First-principles data

Q: What does r²SCAN+rVV10 give for NSCl (space group No. 71)?
A: The volume of the conventional unit cell is 285.7 Å³, the number of formula units Z is 4 and the volume per atom is 23.81 Å³.

Q: What does RPBE give for TlBiS2 (thallium bismuth sulfide) (space group No. 166)?
A: The volume of the unit cell (hexagonal axes) is 349.2 Å³ and the number of formula units Z is 3.

Q: What does rMS-RPBEl give for Ni2YSiP (space group No. 42)?
A: The unit-cell volume (Z = 4) is 287.0 Å³.

Q: What does r²SCAN+rVV10 give for NbTaSe4 (space group No. 187)?
A: The cell volume is 135.1 Å³ and the number of formula units Z is 1.

Task: estimate the DFT (PBE) result for inverse perovskite potassium auride oxide.
Answer: unit cell volume (Z = 1) 149.9 Å³

Task: estimate the DFT (PBE) result for AlTaO4 (space group Cmc21).
Answer: unit cell volume 294.0 Å³, number of formula units Z 4 and volume per atom 12.25 Å³

Task: estimate the SevenNet-l3i5 (machine-learned potential) result for Pd3PtSiGe3 (space group No. 6).
Answer: volume of the conventional unit cell (Z = 1) 131.0 Å³

Task: estimate the r2SCAN meta-GGA result for Sn4In2NiY2 (space group No. 65).
Answer: conventional cell volume 434.2 Å³, number of atoms in the cell 18 and volume per atom 24.12 Å³

Q: What does DFT (PBEsol) give for AlFe6Ta (space group No. 123)?
A: The cell volume V is 95.71 Å³ and the number of atoms in the cell is 8.

Q: What does r2SCAN meta-GGA give for Sr5Ge3 (space group No. 140)?
A: The unit-cell volume (Z = 4) is 1052 Å³.

Task: estimate the r²SCAN+rVV10 result for EuLiPSe4 (space group No. 40).
Answer: unit cell volume (28 atoms) 703.9 Å³

Task: estimate the rVV10 result for MoZr2Se3Te3 (space group No. 156).
Answer: cell volume V (9 atoms) 241.1 Å³ and volume per atom 26.79 Å³